First-principles data

Sr₂TaO₃N [No. 84] by r2SCANh → enthalpy of formation -2.80 eV/atom
Li₂CaH₄ [No. 63] by r2SCAN meta-GGA → enthalpy of formation -0.49 eV/atom
WMo₂Ru [No. 225] by DFT (PBE) → enthalpy of formation 0.19 eV/atom
YAlSi₃ [No. 74] by DFT (PBEsol) → enthalpy of formation -0.31 eV/atom
Li₅Ni₂F₁₂ [No. 146] by r2SCAN+U → enthalpy of formation -2.50 eV/atom
PbF₄ [No. 2] by DFT (PBE) → enthalpy of formation -1.81 eV/atom [observed: PbF4 (I4/mmm): formation enthalpy -930.7 kJ/mol (298 K)]
GdFe₆Sn₆ [No. 191] by r2SCAN meta-GGA → enthalpy of formation -0.07 eV/atom
LiGaGe [P63mc] by DFT (PBE) (remark: doubtful: it includes the strain energy of another functional's geometry) → enthalpy of formation -0.27 eV/atom
Heusler ZrCu2Al [Fm-3m] by r2SCAN+rVV10 (remark: doubtful: it includes the strain energy of another functional's geometry) → enthalpy of formation -0.39 eV/atom
ScCdGe [No. 186] by DFT (PBE) (remark: doubtful: it includes the strain energy of another functional's geometry) → enthalpy of formation -0.32 eV/atom
Cu2Pd3F10 [P21/c] by r2SCAN meta-GGA → enthalpy of formation -1.56 eV/atom
LuCuCd₂Se₄ [No. 160] by r2SCAN+rVV10 → enthalpy of formation -1.01 eV/atom
NbGa₃ [No. 139] by PBE+rVV10L → enthalpy of formation -0.34 eV/atom
LiIn₂Ge [No. 225] by DFT (PBEsol) → enthalpy of formation -0.04 eV/atom
PtBe [No. 123] by r2SCAN meta-GGA → enthalpy of formation -0.77 eV/atom
CaAgSn2Te4 [P4/mmm] by r2SCAN+rVV10 → enthalpy of formation -0.59 eV/atom
Pb₂HgCl₆ [No. 12], non-spin-polarized by r2SCAN meta-GGA → enthalpy of formation -1.16 eV/atom
cubic antiperovskite Ca₃PN by r2SCAN+rVV10 → enthalpy of formation -1.25 eV/atom
K2NaInO3 [Cmme] by r2SCAN meta-GGA → enthalpy of formation -1.57 eV/atom
RbNaNb₂O₆ [No. 99] by DFT (PBEsol) → enthalpy of formation -2.53 eV/atom
ThPdSn [P-62m] by r2SCAN meta-GGA → enthalpy of formation -0.72 eV/atom
RhO(OH) [No. 43] by r2SCAN+rVV10 → enthalpy of formation -1.06 eV/atom
TiBrCl [No. 164] by HSE06+D3 → enthalpy of formation -1.53 eV/atom
NaAlSi [No. 129] by PBE+D3(BJ) → enthalpy of formation -0.11 eV/atom